Simulation summary

When Li₂SnSe₃ (space group Cc) is calculated with r2SCAN (remark: signs depend on the cell's orientation), the second-harmonic coefficient (d33) is 29.2 pm/V, the second-harmonic coefficient (d11) is 8.43 pm/V, the second-harmonic coefficient (d13) is 7.14 pm/V, the second-harmonic coefficient (d32) is -6.73 pm/V, the second-harmonic coefficient (d31) is -4.77 pm/V and the second-harmonic coefficient (d12) is -2.72 pm/V.
When TiTa(PO₄)₃ (space group R3c) is calculated with r2SCAN (remark: signs depend on the cell's orientation), the second-harmonic coefficient (d22) is -0.71 pm/V, the second-harmonic coefficient (d31) is -0.68 pm/V and the second-harmonic coefficient (d33) is 0.58 pm/V.
When Cu₂ZnHfS₄ (space group I4̄2m) is calculated with r2SCAN (remark: signs depend on the cell's orientation), the second-harmonic coefficient (d14) is 21.3 pm/V.
We ran r2SCAN on Ca₄GeS₅ (space group I4) (remark: signs depend on the cell's orientation) and found that its second-harmonic coefficient (d33) is 20.3 pm/V and its second-harmonic coefficient (d31) is 5.11 pm/V.
We ran r2SCAN on Al₂GeO₄ (space group Ama2) (remark: signs depend on the cell's orientation) and found that its second-harmonic coefficient (d33) is -2.55 pm/V, its second-harmonic coefficient (d31) is -0.58 pm/V and its second-harmonic coefficient (d32) is -0.51 pm/V.
When HfAuIn (space group F4̄3m) is calculated with r2SCAN (remark: signs depend on the cell's orientation), the second-harmonic coefficient (d14) is -213 pm/V.
When langasite-type Ba₃Zn₃(TeO₆)(PO₄)₂ is calculated with r2SCAN (remark: signs depend on the cell's orientation), the second-harmonic coefficient (d11) is -1.35 pm/V.
We ran r2SCAN on HfW₂O₈ (space group P2₁3) (remark: signs depend on the cell's orientation) and found that its second-harmonic coefficient (d14) is -0.50 pm/V.